Calculations on cubic perovskite barium metasilicate with r²SCAN0 yield a formation energy of -2.8 eV per atom. Experimentally, BaSiO3 (P212121) has a formation enthalpy of -1623.6 kJ/mol, or -3.3655 eV/atom (298 K).

Calculations on the Ga2AsP (001) [zincblende (100)]/CuBr (100) heterojunction, coincidence cell 2 with r²SCAN+rVV10 (remark: not checked against measurements) yield a valence offset (film less substrate) of 0.20 eV and a conduction offset (film less substrate) of 0.72 eV.

With r²SCAN + spin-orbit coupling, we obtain for ScNi2Ir (P4/mmm, No. 123) a spin magnetisation of 0.20 T.

With r²SCAN, we obtain for FeNi3 (Pmmn, No. 59) a log moment slope with log volume of 0.59.

Calculations on K3MoO3F3 (R3, No. 146) with r²SCAN+rVV10 yield a computed widest gap near the Fermi level of 4.455 eV and a computed gap between filled and empty levels of 4.455 eV.

Calculations on the 119Sn Mössbauer spectrum of Ca2CuSn6 (Amm2) with r²SCAN yield a mean isomer shift against CaSnO3 or SnO2 of 2.18 mm/s.

Calculations on Zr2Ru5SnSi2 (P4/mbm) with r²SCAN yield a mean Bader basin volume (Zr) of 13.4 Å³, a mean Bader basin volume (Ru) of 18.6 Å³, a mean Bader basin volume (Sn) of 16.5 Å³ and a mean Bader basin volume (Si) of 9.8 Å³.

Calculations on SrMgIn11 (C2/m, No. 12) with r²SCAN yield a volume of 27 Å³ per atom.

With HSE, we obtain for Ti2MoB6 (P6/mmm, No. 191) a computed band gap of 0.0 eV.

Calculations on K2Mn(SO4)2·2H2O (P-1, No. 2) with r²SCAN yield a lattice constant a of 6.539 Å, a lattice constant b of 7.309 Å, a lattice constant c of 10.680 Å, a cell angle α of 72.75 degrees, a cell angle β of 74.05 degrees and a cell angle γ of 69.92 degrees.

With r²SCAN with HSE06 band edges, we obtain for a Sm substitutional on Ba in monoclinic barium orthotitanate (site multiplicity 4, Wyckoff letter e, coordinates 0.03 -0.0 0.3) (remark: 4f levels left out) a transition level above valence band (+1/0) of 4.58 eV and a transition level below conduction band (+1/0) of 1.16 eV.

With r²SCAN+rVV10, we obtain for diamminedichloroplatinum(II) (Pt(NH3)2Cl2) (P-1, No. 2) a nearest neighbours (N–H) of 1.02 Å, a nearest neighbours (Pt–N) of 2.04 Å and a nearest neighbours (Pt–Cl) of 2.32 Å.

With r²SCAN+U, we obtain for Sr12Fe8O27 (P-1) a formation energy of -2.4 eV per atom.

Calculations on a defect pair of a Zr substitutional on Si and an O interstitial in α-quartz silica (P3_221, No. 154) with PBE0 yield a binding energy (positive if they attract) (Zr_Si(0) + O_i(+1) → Zr_Si–O_i(+1)) of 0.88 eV, a binding energy (positive if they attract) (Zr_Si(0) + O_i(0) → Zr_Si–O_i(0)) of 0.40 eV, a binding energy (positive if they attract) (Zr_Si(0) + O_i(-1) → Zr_Si–O_i(-1)) of 0.84 eV and a binding energy (positive if they attract) (Zr_Si(0) + O_i(-2) → Zr_Si–O_i(-2)) of 1.14 eV.

With r²SCAN, we obtain for the (001) surface of Ni3PtAl4 (P4/mmm) (no spin) a work function of 4.9 eV.

With HSE, we obtain for RbK3H4 (Pm-3m, No. 221) a computed least direct gap of 4.14 eV and a computed band gap with spin-orbit coupling of 4.13 eV.